trigonal PdNiMnO₆ [No. 149] | B3LYP (remark: doubtful: it includes the strain energy of another functional's geometry) | energy of mixing ΔE_mix (reference states: MnPd₂O₆ and MnNi₂O₆, both in space group P3̄1m) 7.506 meV atom⁻¹